{"compound": "m-HfO2", "system": "F-Lu pair (F_i–Lu_Hf)", "method": "r²SCAN", "remark": "Lu_Hf–F_i can rearrange into a lower defect; F_i can rearrange into a lower defect", "binding energy (positive if they attract) (Lu_Hf(-1) + F_i(-1) → Lu_Hf–F_i(-2)) [eV]": 0.12}
{"compound": "ordered Hf0.5Zr0.5O2", "space_group": "Pc, No. 7", "system": "H-H pair (H_i–H_i), ordered mixed crystal", "method": "HSE06", "binding energy (positive if they attract) (Fermi level at the host's own trapped hole's level) [eV]": -0.14, "binding energy (positive if they attract) (Fermi level at mid-gap) [eV]": -0.14, "binding energy (positive if they attract) (Fermi level at the conduction band's bottom) [eV]": 0.35, "binding energy (positive if they attract) (between neutral defects) [eV]": 2.77}
{"compound": "CdTe", "system": "cadmium divacancy (Va_Cd–Va_Cd)", "method": "HSE06", "remark": "v_Cd–v_Cd(0) can rearrange into a lower defect; the host may rearrange around v_Cd–v_Cd(0); v_Cd–v_Cd can rearrange into a lower defect", "binding energy (positive if they attract) (v_Cd(0) + v_Cd(0) → v_Cd–v_Cd(0)) [eV]": 1.07}
{"compound": "beta-Ga2O3", "space_group": "C2/m", "system": "Al on Ga's site next to Mg on Ga's site", "method": "HSE06", "binding energy (positive if they attract) (Al_Ga(0) + Mg_Ga(+1) → Al_Ga–Mg_Ga(+1)) [eV]": 0.17, "binding energy (positive if they attract) (Al_Ga(0) + Mg_Ga(0) → Al_Ga–Mg_Ga(0)) [eV]": 0.06, "binding energy (positive if they attract) (Al_Ga(0) + Mg_Ga(-1) → Al_Ga–Mg_Ga(-1)) [eV]": 0.02}
{"compound": "sapphire (Al2O3)", "system": "vacancy-Ga pair (Va_O–Ga_Al)", "method": "HSE06", "remark": "some electrons of Ga_Al(-2) may be the host's own", "binding energy (positive if they attract) (Fermi level at the conduction band's bottom) [eV]": 1.35}
{"compound": "Si", "system": "Sn-Sb pair (Sn_Si–Sb_Si)", "method": "r²SCAN", "binding energy (positive if they attract) (Sb_Si(+1) + Sn_Si(0) → Sb_Si–Sn_Si(+1)) [eV]": 0.01}
{"compound": "hexagonal GeO2", "system": "Y-N pair (Y_Ge–N_O)", "method": "HSE06", "remark": "N_O–Y_Ge(+3) can rearrange into a lower defect; N_O–Y_Ge(+3) may not be converged; N_O–Y_Ge can rearrange into a lower defect; a lower state of N_O–Y_Ge(+3) may be missing; the host may rearrange around N_O(+2); Y_Ge can rearrange into a lower defect; the host may rearrange around Y_Ge(+2); a lower state of Y_Ge(+2) may be missing", "binding energy (positive if they attract) (Fermi level at the host's own trapped hole's level) [eV]": 1.97}
{"compound": "alpha-quartz O2Si", "space_group": "P3_221, No. 154", "system": "vacancy-Zr pair (Va_Si–Zr_Si)", "method": "PBE0", "remark": "Zr_Si–v_Si(-2) can rearrange into a lower defect; Zr_Si–v_Si(-2) may not be converged; Zr_Si–v_Si can rearrange into a lower defect; the host may rearrange around v_Si(-2)", "binding energy (positive if they attract) (Zr_Si(0) + v_Si(-2) → Zr_Si–v_Si(-2)) [eV]": 2.55}
{"compound": "N2OSi2", "space_group": "Cmc2_1, No. 36", "system": "H-vacancy pair (H_i–Va_N)", "method": "PBE0", "remark": "v_N–H_i can rearrange into a lower defect; v_N can rearrange into a lower defect", "binding energy (positive if they attract) (v_N(+1) + H_i(+1) → v_N–H_i(+2)) [eV]": -0.15, "binding energy (positive if they attract) (v_N(-1) + H_i(-1) → v_N–H_i(-2)) [eV]": 0.40}
{"compound": "GaN", "system": "Ga-Ca pair (Ga_i–Ca_Ga)", "method": "HSE06", "binding energy (positive if they attract) (Fermi level at the valence band's top) [eV]": 2.58, "binding energy (positive if they attract) (Fermi level at mid-gap) [eV]": 3.09, "binding energy (positive if they attract) (Fermi level at the conduction band's bottom) [eV]": 1.00, "binding energy (positive if they attract) (between neutral defects) [eV]": 3.71}
{"compound": "bixbyite O3Sc2", "system": "vacancy-Mg pair (Va_Sc–Mg_Sc)", "method": "r²SCAN", "remark": "Mg_Sc–v_Sc(-4) may not be converged", "binding energy (positive if they attract) (Mg_Sc(-1) + v_Sc(-3) → Mg_Sc–v_Sc(-4)) [eV]": -0.82}
{"compound": "monoclinic O2Zr", "space_group": "P2_1/c, No. 14", "system": "F-La pair (F_i–La_Zr)", "method": "HSE06", "remark": "F_i can rearrange into a lower defect", "binding energy (positive if they attract) (Fermi level at mid-gap) [eV]": 0.49, "binding energy (positive if they attract) (Fermi level at the conduction band's bottom) [eV]": 0.49}